compound  space group  system  functional  remark  result
NbMoAs4  P2/m  -  OFR2  -  N(E) within ~0.4 eV of EF 0.362 states/eV per atom
CrFe₃O₂₄P₆V₂  P1, No. 1  -  HSE06  -  computed minimum direct energy gap 3.24 eV
MgSe₂Te₄Zn₅  P3m1, No. 156  +2.25% uniaxial strain along [1-100], other dimensions held  PBEsol  -  E_strain 3.057 meV/atom; uniaxial tensile stress (negative in compression) 1.729 GPa
Sr2ZrTiO6  C2/m  -  HSE06  -  computed max. energy gap near EF 4.176 eV; computed HOMO-LUMO energy gap ΔEHL 4.176 eV
Ti₆Sn₂As (titanium tin arsenide)  P-62m, No. 189  -  r2SCAN  -  CIE L* 74; color coordinate a* 4; CIELAB b* (+ yellow, − blue) -4; CIELAB chroma C* 5
La₄IrS₃ (lanthanum iridium sulfide)  Cmmm, No. 65  -  r2SCAN+rVV10  -  ωp 2.63 eV; rms Fermi velocity ⟨v_F²⟩^(1/2) 3.31 ×10⁵ m/s; ρλ 25.3 ×10⁻¹⁶ Ω m²; ωp,min 2.18 eV; largest principal plasma frequency 3.17 eV; ρλ product along the best axis 18.0 ×10⁻¹⁶ Ω m²
C₅H₁₀Cl₃MoO₂  P-1, No. 2  -  r2SCAN+rVV10  -  elastic shear modulus 6.1 GPa; Young's modulus E 15.7 GPa; ν 0.28; ρ 2.04 g/cm^3; incompressibility K 11.4 GPa; universal anisotropy index A^U 1.4
YGeSbO5  Pbca  -  HSE06  -  computed VBM–CBM gap 4.5 eV
MoPt2  Immm  -1% biaxial strain in the (010) plane  LDA  -  N(E) within ~0.2 eV of EF 0.611 states/eV per atom; Fermi-surface average of vF 5.429 10⁵ m/s
Rb₄Mg₃H₁₀ (rubidium magnesium hydride)  Cmce, No. 64  Rb vacancy (VRb), site 8f at 0 0.24 0.1  r2SCAN with HSE06 band edges  -  charge-state transition level (+1/-1) referenced to the VBM 1.69 eV; charge-state transition level (+1/-1) under the CBM 2.78 eV
GaSbTe₃  P2₁/m, No. 11  -  r2SCAN+D3(BJ)  -  volume per atom 32 A^3/atom
intermetallic Mg₂HfIn  C2/m, No. 12  -  HSE06  -  computed VBM–CBM gap 0.0 eV
Zn2InGaO5  P63/mmc  (10-10) surface, ending in Zn2O3 over In2Ga2O4  r2SCAN  -  E − E_VBM of occupied surface states 0.14 eV; half the trace of the surface stress tensor (tensile positive) 0.9 N/m
Sr13Ni2  P-1  -  r2SCAN  -  elastic constant C24 -0.7 GPa; elastic constant C25 1.5 GPa; elastic constant C26 3.1 GPa; elastic constant C34 -0.1 GPa; elastic constant C35 -3.4 GPa; elastic constant C36 -1.2 GPa
RbScIn₂Cl₆ (rubidium scandium indium chloride)  R-3, No. 148  -  r2SCAN+rVV10  -  effective mass of electrons 4.60 m0
MnNSiTh  P4/nmm, No. 129  -  r2SCAN  -  bulk elastic modulus 87 GPa
Ga₀.₆₈₇₅Al₀.₃₁₂₅As/Ge heterostructure grown on GaAs(110)  -  -  HSE06+SOC  this method failed a lab check: barrier for electrons  electron barrier from Ga0.6875Al0.3125As into Ge -0.217 eV
intermetallic Ba₃Mg₃In₈  Immm, No. 71  -  r2SCAN  -  critical temperature for superconductivity with Coulomb parameter μ* = 0.10 0.10 K; critical temperature for superconductivity with Coulomb parameter μ* = 0.16 0.00 K
GdNi₂O₄ (gadolinium nickel oxide)  Fd-3m, No. 227  -  r2SCAN  -  magnetization M 1.4 μB per atom
K₂O₈PbSe₂  R-3m, No. 166  -  r2SCAN  -  avg. Bader charge (K) 0.89 e; avg. Bader charge (Pb) 1.54 e; avg. Bader charge (Se) 2.95 e; avg. Bader charge (O) -1.15 e
Ca₆N₂Si₅  Pmmn, No. 59  -  HSE06  -  computed VBM–CBM gap 0.0 eV
intermetallic Hf₂RhCu₃Al₂  P3m1, No. 156  -  LDA  -  N(E) within ~0.2 eV of EF 0.519 states/eV per atom
Hf0.733Ti0.267N  Fm-3m  random alloy  r2SCAN  -  volume per atom 11 A^3/atom
Ti₂Tc₂C₃ (titanium technetium carbide)  C2/m, No. 12  (201) surface  r2SCAN  -  γ_surf 2.2 J/m^2
ordered Hg₀.₇₅Zn₀.₂₅S  P-43m, No. 215  -  r2SCAN  without LO-TO splitting  highest Γ-point phonon frequency 293 cm⁻¹
Zr₂WRu₃Si₃ (zirconium tungsten ruthenium silicide)  Amm2, No. 38  -  MACE-MPA-0 (machine-learned potential)  -  Voigt–Reuss–Hill shear modulus 85.88 GPa; aggregate Young's modulus Y (VRH) 228.8 GPa; VRH Poisson's ratio 0.332; aggregate compressional wave velocity VP 6.123 km/s; vt (polycrystal) 3.071 km/s; θD^el 413.3 K
Mg₃Pb₃Se₅Te  P3m1, No. 156  on the lattice of Mg3Cd3Se5Te  r2SCAN  -  softest optical mode frequency at q = 0 (negative if unstable) -36.10 cm⁻¹
intermetallic LaPt₅  P6/mmm, No. 191  -  PBEsol+SOC  -  N(E) within ~0.2 eV of EF 0.653 states/eV per atom
amorphous Zr85Ta9La6 oxide  -  -  r2SCAN+rVV10  a learned potential made the glass  cv (harmonic, 500 K) 0.501 J/g·K; cv (harmonic, 600 K) 0.517 J/g·K
ordered Mg₀.₂Cd₀.₈O  I-4, No. 82  p-type carriers  r2SCAN+SOC  The undoped crystal's own electrons and holes change the coefficient by 10 μV/K or more up to 10¹⁸ per cm³ at 600 K and up to 10¹⁹ at 900 K, and the second set's often at heavier doping and lower temperature too. Those values, of which some even have their sign reversed, hang on the gap, and on giving electrons and holes the same relaxation time. r2SCAN usually makes a gap too narrow. HSE06 gives these bands a gap of 1.62 eV  thermopower S with 1e+18 carriers/cm³ at 600 K 624 uV/K; thermopower S with 1e+19 carriers/cm³ at 600 K 593 uV/K; thermopower S with 1e+20 carriers/cm³ at 600 K 398 uV/K; thermopower S with 1e+21 carriers/cm³ at 600 K 207 uV/K
MnFe5Al6  Cmmm  -  r2SCAN  -  formation energy -0.3 eV atom⁻¹
TlLiCd₃O₄ (thallium lithium cadmium oxide)  Cm, No. 8  -  MACE-MPA-0 (machine-learned potential)  without LO-TO splitting  highest Γ-point phonon frequency 472 cm⁻¹